r2SCAN + spin-orbit coupling gives monoclinic BaBiLiS<sub>3</sub> (P2<sub>1</sub>/m) a SOC-corrected r2SCAN band gap of 1.56 eV.
r2SCAN+rVV10 gives DyTeI (Pmmn) an electron effective mass m<sub>e</sub>* along the a direction of 0.57 m0, a m<sub>e</sub>*[010] of 0.63 m0 and an electron effective mass along c of 1.1 m0.